Measurements on Au2Al (phase not stated) find a band gap of 0 eV (metallic, no gap). According to HSEsol, Au2Al [Pnma] has a calculated band gap of 0.00 eV.
According to r²SCAN+U, tetragonal RaLaCuO2(BO3) [P4bm] has an energy above hull of 0.0 meV/atom, a density of 7.15 g/cm³ and a formation energy with spin-orbit coupling of -2.760 eV/atom.
At the DFT (LDA) level, trigonal Ru3As2 [P-3m1] shows a calculated band gap of 0.00 eV.
At the r²SCAN+rVV10 level, monoclinic CsPuGeS3 [P21/m] shows an energy above hull of 82 meV/atom, a cohesive energy of 4.36 eV/atom, a density of 4.97 g/cm³ and a formation energy with spin-orbit coupling of -1.379 eV/atom.
At the MACE-MPA-0 (machine-learned potential) level, Cs2Hg3Zr2S8 [P-1] shows a shear modulus (Hill average) of 6.02 GPa, a Young's modulus (Hill average) of 15.43 GPa, a Poisson's ratio (Hill average) of 0.281, a longitudinal speed of sound in a polycrystal of 2.118 km/s, a transverse speed of sound in a polycrystal of 1.168 km/s and an elastic Debye temperature of 121.1 K.
According to DFT (r2SCAN), Sc2Pt9Zn [P4/mmm] has a plasma frequency of 4.53 eV, a rms Fermi velocity of 3.99 ×10⁵ m/s, a resistivity times mean free path of 10.5 ×10⁻¹⁶ Ω m², a lowest plasma frequency of 3.64 eV, a highest plasma frequency of 4.91 eV and a resistivity times mean free path along best axis of 8.96 ×10⁻¹⁶ Ω m².
According to DFT (r2SCAN), Al on Si's site next to P on Si's site in HfSiO4 [I41/amd] (remark: Al_Si–P_Si(-2) has rearranged away from the named sites) has a metastable transition level above valence band (-1/-2) of 4.23 eV.
At the r²SCAN+rVV10 level, orthorhombic LiAg2Br2Cl [Cmc21] shows a nearest neighbours (Li–Cl) of 2.32 Å, a nearest neighbours (Li–Br) of 2.50 Å and a nearest neighbours (Ag–Cl) of 2.57 Å.